First-principles data

PtC₂N₂H₈Cl₂ in P1̄
functional: r2SCAN+rVV10 shifted to the HSE06 gap
onset of direct absorption at 1 per μm: 4.64 eV
theoretical onset above band gap: 1.34 eV
onset of direct absorption at 10 per μm: 4.80 eV
direct absorption at 589 nm: 0.00 per μm
efficiency of an ideal solar cell 0.5 μm thick by direct absorption: 0.3 %

Cs2CdTe2 in Ibam
functional: r2SCAN+rVV10 shifted to the HSE06 gap
onset of direct absorption at 1 per μm: 2.91 eV
theoretical onset above band gap: 0.07 eV
onset of direct absorption at 10 per μm: 3.35 eV
direct absorption at 589 nm: 0.00 per μm
efficiency of an ideal solar cell 0.5 μm thick by direct absorption: 5.5 %

C12H8Br2N4Ni in Fdd2
functional: r2SCAN+rVV10 shifted to the HSE06 gap
onset of direct absorption at 1 per μm: 3.70 eV
theoretical onset above band gap: 0.68 eV
onset of direct absorption at 10 per μm: 4.19 eV
direct absorption at 589 nm: 0.00 per μm
efficiency of an ideal solar cell 0.5 μm thick by direct absorption: 0.6 %

distorted inverse spinel LiCuVO₄
functional: r2SCAN shifted to the HSE06 gap
onset of direct absorption at 1 per μm: 3.78 eV
theoretical onset above band gap: 0.46 eV
onset of direct absorption at 10 per μm: 4.05 eV
direct absorption at 589 nm: 0.00 per μm
efficiency of an ideal solar cell 0.5 μm thick by direct absorption: 0.6 %